First-principles data

## CaZrSn2O7 (C2), on the lattice of CaZrTi2O7
DSH results
computed lowest direct bandgap: 6.298 eV

## LaMgIr2Ge2 (P-3m1)
r²SCAN results
R(450 nm): 46 %
R(550 nm): 48 %
R(633 nm): 53 %
R(650 nm): 53 %